First-principles data

Si, C in an interstitial position complexed with F in an interstitial position (C_i–F_i) by HSE (remark: at or just beyond a band edge in HSE06) -> E(0/2+) - E_VBM -0.06 eV, E_CBM - E(0/2+) 1.20 eV
CoMoO6Sr2 (space group C2/m, monoclinic) by r2SCAN+U -> volume 12.4 Å³/atom
Hg2MgMn2Te5 (space group Imm2, orthorhombic), on the lattice of MgCd2Hg2Te5 by MACE-MPA-0 (machine-learned potential) (remark: without LO-TO splitting) -> top zone-centre optical mode 230 1/cm
KS8V5 (space group Cm, monoclinic), at 600 K by r²SCAN -> κph 1.9 W m-1 K-1, κ_lat without phonon-isotope scattering 1.9 W m-1 K-1, polycrystalline lattice thermal conductivity (100 nm grain size) 1.6 W m-1 K-1, lattice thermal diffusivity 0.86 mm²/s, constant-volume heat capacity 2.20 MJ/(m³ K), anharmonic phonon line width in % of frequency (heat-capacity-weighted average) 3.4
Cd2Mg2SeTe3 (space group P-4m2, tetragonal) by DD-r2SCANH with spin-orbit coupling -> energy by which the lowest direct gap exceeds the band gap with the DD-r2SCANH functional 0.00 eV
BaGa2Se4 (space group Cccm, orthorhombic), at 600 K by r2SCAN+rVV10 -> median phonon mean free path for heat conduction 13 nm, median vg (heat carriers) 1.7 km/s, median lifetime of heat-carrying phonons 7.3 ps
P2S6Sn2 (space group Pc, monoclinic) by r²SCAN (remark: signs depend on the cell's orientation) -> piezoelectric stress constant (e11) -0.93 C/m², piezoelectric stress constant (e12) -0.79 C/m², piezoelectric stress constant (e13) -0.53 C/m², piezoelectric stress constant (e15) 0.72 C/m², piezoelectric stress constant (e24) 0.35 C/m², piezoelectric stress constant (e26) -0.40 C/m²
Mn2MoN (space group R3m, rhombohedral) by r²SCAN -> electronic DOS in a window of about ±0.2 eV centered on the Fermi energy 0.766 states/eV per atom, ⟨vF⟩ 2.655 10⁵ m/s, spin polarization near the Fermi level -15.59 %, largest atomic spin magnetic moment 2.719 Bohr magnetons